Computed values

F6MgPd [R-3] | DFT (r2SCAN) | electronic dielectric constant: 2.80 | lattice contribution to the static dielectric constant: 2.22 | refractive index n: 1.67 | birefringence: 0.035 | electronic zero-frequency reflectivity R(0): 0.064 | high-frequency polarizability α∞: 8.60 Å³ per formula unit
Y3Sc2Al3O12 garnet | hybrid DFT (HSE06) | electronic dielectric constant: 3.49 | refractive index n: 1.87 | birefringence: 0.000 | electronic zero-frequency reflectivity R(0): 0.092 | high-frequency polarizability α∞: 25.4 Å³ per formula unit; vs experimental value: refractive index = 1.86 (garnet, at 1060 nm)
O12SnTaV3 [R3c] | hybrid DFT (HSE06) | electronic dielectric constant: 3.51 | refractive index n: 1.87 | birefringence: 0.049 | electronic zero-frequency reflectivity R(0): 0.093 | high-frequency polarizability α∞: 31.3 Å³ per formula unit
johachidolite (AlB3CaO7) | DFT (r2SCAN) | electronic dielectric constant: 3.00 | lattice contribution to the static dielectric constant: 8.14 | refractive index n: 1.73 | birefringence: 0.010 | electronic zero-frequency reflectivity R(0): 0.072 | high-frequency polarizability α∞: 9.73 Å³ per formula unit; vs experimental value: refractive index = 1.717 (johachidolite, at 589 nm, single value)